Calculated properties

Ti3Zn2NiInAl2 [Amm2] was studied in PBEsol, where its volume of the unit cell (Z = 2) equals 273.1 Å³.
Within PBEsol, rhombohedral MnTe [R-3m] is found to have a volume of the unit cell (hexagonal axes) of 136.2 Å³ and a number of atoms in the cell of 6.
Within r2SCAN, FeRh5 [Cmmm] is found to have a volume of the unit cell of 162.5 Å³ and a number of atoms in the cell of 12.
Within PBEsol, orthorhombic InAuPt [Imma] is found to have a volume of the unit cell of 247.7 Å³ and a number of formula units Z of 4.
TiIrPdCu [F-43m] was studied in r2SCAN+SOC, where its volume of the unit cell equals 223.3 Å³, its number of formula units Z equals 4 and its volume per atom equals 13.96 Å³.
Within PBE, Ta2Se5 [Cmmm] is found to have a volume of the unit cell of 403.1 Å³ and a number of formula units Z of 2.
Rb2PdClF2Br [Amm2] was studied in PET-MAD-S 1.6+D3(BJ) (machine-learned potential), where its volume of the unit cell equals 343.1 Å³ and its number of atoms in the cell equals 14.
Within BEEF-vdW, monoclinic MgSiSb2 [Cm] is found to have a volume of the unit cell of 503.1 Å³ and a number of atoms in the cell of 16.
Within PBE, O3-RhNaO2 is found to have a volume of the unit cell (hexagonal axes, 12 atoms) of 133.7 Å³ and a volume per atom of 11.14 Å³.
cubic CdBi2Se4 [Fd-3m] was studied in r2SCAN+rVV10, where its volume of the unit cell (Z = 8) equals 1683 Å³ and its volume per atom equals 30.06 Å³.
rhombohedral InAg4 [R-3m] was studied in r2SCAN, where its volume of the unit cell (hexagonal axes, Z = 3) equals 279.0 Å³.
trigonal ZrLi2N2 [P-3m1] was studied in LDA, where its volume of the unit cell (Z = 1) equals 48.30 Å³ and its volume per atom equals 9.660 Å³.
tetragonal Zn4SSe3 [P-4m2] was studied in SG4, where its volume of the unit cell equals 172.5 Å³ and its number of formula units Z equals 1.
Co2Ni [P-3m1] was studied in MEAM (force field), where its volume of the unit cell equals 33.01 Å³ and its number of formula units Z equals 1.
Within PBE, cubic Al13Mn4P4 [F-43m] is found to have a volume of the unit cell (Z = 4) of 1237 Å³.
BaMgO2 [P4/nmm] was studied in MACE-MPA-0 (machine-learned potential), where its volume of the unit cell equals 126.3 Å³, its number of atoms in the cell equals 8 and its volume per atom equals 15.79 Å³.
rhombohedral Mg2CdS2Se [R3m] was studied in HISS, where its volume of the unit cell (hexagonal axes, Z = 3) equals 440.8 Å³ and its volume per atom equals 24.49 Å³.
HfZr2TiS8 [I-42m] was studied in PBEsol, where its volume of the unit cell (24 atoms) equals 473.7 Å³.
tetragonal Al5MgBa2Si2 [P-4m2] was studied in r2SCAN, where its volume of the unit cell equals 230.1 Å³ and its number of atoms in the cell equals 10.
AlY2Sc [P4/mmm] was studied in r2SCAN, where its volume of the unit cell equals 106.3 Å³, its number of formula units Z equals 1 and its volume per atom equals 26.57 Å³.
Within r2SCAN+rVV10, NaSn2I5 [I4/mcm] is found to have a volume of the unit cell (32 atoms) of 1160 Å³ and a volume per atom of 36.26 Å³.
rhombohedral CrAgTe2 [R3m] was studied in MACE-MPA-0 (machine-learned potential), where its volume of the unit cell (hexagonal axes) equals 321.1 Å³, its number of formula units Z equals 3 and its volume per atom equals 26.76 Å³.
Within HSE06, rhombohedral Sn [R-3m] is found to have a volume of the unit cell (hexagonal axes, 9 atoms) of 243.1 Å³.
orthorhombic Co12W2NbTa [Fmm2] was studied in MACE-MPA-0 (machine-learned potential), where its volume of the unit cell equals 766.0 Å³ and its number of formula units Z equals 4.
Within r2SCAN, orthorhombic IrCo2B [Cmcm] is found to have a volume of the unit cell of 164.3 Å³ and a number of atoms in the cell of 16.
RbCdAs [P4/nmm] was studied in r2SCAN+rVV10, where its volume of the unit cell equals 172.9 Å³, its number of atoms in the cell equals 6 and its volume per atom equals 28.81 Å³.
Within r2SCAN, monoclinic Ta2YScO8 [C2] is found to have a volume of the unit cell of 279.0 Å³, a number of atoms in the cell of 24 and a volume per atom of 11.62 Å³.
Within CHGNet 0.3.0 (machine-learned potential), orthorhombic HfSrO3 [Imma] is found to have a volume of the unit cell (20 atoms) of 278.4 Å³.
MgSnSb2 [I-42d] was studied in r2SCAN, where its volume of the unit cell (16 atoms) equals 556.5 Å³.
cubic AlLiRb2F6 [Fm-3m] was studied in r2SCAN, where its volume of the unit cell (Z = 4) equals 526.0 Å³ and its volume per atom equals 13.15 Å³.
cubic Al2PtLi [Fm-3m] was studied in r2SCAN, where its volume of the unit cell equals 222.6 Å³, its number of atoms in the cell equals 16 and its volume per atom equals 13.91 Å³.
Within r2SCAN+U, GaF3 [R-3c] is found to have a volume of the unit cell (hexagonal axes, Z = 6) of 276.2 Å³.